DFT results

formula  symmetry  method  result
FePdSbO6  P-31c  r2SCAN+U  principal EFG component Vzz at the O site -13.9 ×10²¹ V/m²; oxygen electric field gradient (EFG) asymmetry parameter 0.33; abs(CQ) for O 8.58 MHz; position of the highest-frequency peak in the oxygen NQR spectrum 2.52 MHz
Mo6Fe11C5  C2/m  DFT (r2SCAN)  elastic tensor component C11 333 GPa; elastic tensor component C12 161 GPa; elastic tensor component C13 147 GPa; elastic tensor component C22 377 GPa; elastic tensor component C23 120 GPa; elastic tensor component C33 333 GPa